First-principles data

hybrid DFT (HSE06) run on AcBiCr2O6 (R3) finished: theoretical VBM–CBM gap = 3.69 eV
r2SCAN with HSE06 band edges run on Lu2Ge2O7 (P-1), Co on Lu's site, site 2i at 0.23 0.45 0.24 (remark: further charges may be stable) finished: number of unpaired electrons in the +1 charge state = 3, number of unpaired electrons in the 0 charge state = 4, number of unpaired electrons in the -1 charge state = 3, number of unpaired electrons in the -2 charge state = 2
DFT (r2SCAN) run on AgRh5Y6 (Immm, no. 71) finished: ħω_p = 4.34 eV, √⟨v_F²⟩ = 5.41 ×10⁵ m/s, bulk resistivity × electron mean free path = 15.4 ×10⁻¹⁶ Ω m², minimum plasma frequency = 3.70 eV, max. plasma freq. = 4.74 eV, ρ × λ (best axis) = 13.5 ×10⁻¹⁶ Ω m²
MACE-MPA-0 (machine-learned potential) run on Cs2KCuF6 (Fm-3m), -2.4% biaxial strain in the (111) plane finished: softest optical mode frequency at q = 0 (negative if unstable) = 55.03 cm^-1